Simulation summary

formula & space group & functional & remark & result \\
\hline
SnAgKCl6 & P312 & GGA-PBEsol & - & conventional cell volume (9 atoms) 265.1 Å³ \\
SrCdO2 & I41/amd & HSE & - & unit cell volume 239.8 Å³; number of formula units Z 4 \\
CaBaAsBr & R-3m & DFT-LDA & - & unit cell volume (hexagonal axes) 768.4 Å³; number of atoms in the cell 24 \\
Nb2PbO6 & R3 & MACE-MPA-0 (machine-learned potential) & - & cell volume V (hexagonal axes, Z = 9) 1178 Å³; volume per atom 14.54 Å³ \\
LaScOS2 & P4/nmm & r²SCAN & - & volume of the unit cell 203.6 Å³; number of atoms in the cell 10; volume per atom 20.36 Å³ \\
Sc5GeSeS4 & C2/m & MACE-MPA-0 (machine-learned potential) & - & unit cell volume 444.6 Å³; number of formula units Z 2 \\
HgPbS2 & P4/mmm & PET-MAD-S 1.6 (machine-learned potential) & - & cell volume 96.30 Å³; number of formula units Z 1 \\
HfMnF6 & Fm-3m & HSE & - & conventional cell volume (32 atoms) 560.1 Å³ \\
arsenolite (As4O6) & Fd-3m & r²SCAN & - & volume of the unit cell (80 atoms) 1412 Å³; volume per atom 17.65 Å³ \\
rock-salt HfN & - & GGA-PBE & - & unit cell volume 94.14 Å³; number of atoms in the cell 8 \\
GaYTeO6 & P312 & HSE & - & unit cell volume (9 atoms) 109.8 Å³ \\
InLiO2 & I41/amd & DFT-LDA & - & unit-cell volume 168.1 Å³; number of atoms in the cell 16 \\
Zn4MgTe5 & I-4 & GGA-PBEsol & - & conventional cell volume 578.9 Å³; number of formula units Z 2 \\
LaLi3P2 & P-3m1 & r²SCAN & - & volume of the unit cell (6 atoms) 107.5 Å³ \\
WSiO4 & I41md & r²SCAN & - & unit-cell volume 225.7 Å³; number of formula units Z 4 \\
VO2(R) & - & CHGNet 0.3.0 (machine-learned potential) & doubtful: it relaxed to a cell whose proportions differ from the given one's by over 8% & volume of the conventional unit cell (Z = 2) 61.81 Å³ \\
TbMnO3 & Pnma & optB86b-vdW & - & unit-cell volume (20 atoms) 225.6 Å³; volume per atom 11.28 Å³ \\
WSeF2 & C2/c & r2SCAN+U+rVV10 & - & cell volume V 1124 Å³; number of formula units Z 16 \\
AlZnSbTe & Pmm2 & r2SCAN+rVV10 & - & cell volume 114.8 Å³; number of formula units Z 1; volume per atom 28.71 Å³ \\
ScBaSi & P4/nmm & PET-OMat-S (machine-learned potential) & - & cell volume 178.1 Å³; number of formula units Z 2; volume per atom 29.68 Å³ \\
Bi2Se3 & Pnma & PET-OMat-S (machine-learned potential) & - & conventional cell volume (20 atoms) 606.0 Å³; volume per atom 30.30 Å³ \\
Mo3Ti & Fm-3m & r²SCAN & - & unit cell volume 248.9 Å³; number of formula units Z 4; volume per atom 15.56 Å³ \\
Pd2Ra & Fd-3m & r²SCAN & - & cell volume (Z = 8) 542.4 Å³ \\
ordered CdZr0.5Ti0.5O3 & R3 & GGA-PBEsol & - & unit-cell volume (hexagonal axes, 30 atoms) 373.9 Å³; volume per atom 12.46 Å³ \\